- RbCoTaS3 [P2_1/m, #11]: r2SCAN volume 21.4 Å3/atom
- AgCuIn [P-6m2, #187], under an applied pressure of 6 GPa: PBEsol volume 15.8 Å3/atom
- HfPdGe [P-62m]: r2SCAN volume 16.9 Å3/atom
- Y5Si3 [P63/mcm]: revPBE+D3 volume 23.6 Å3/atom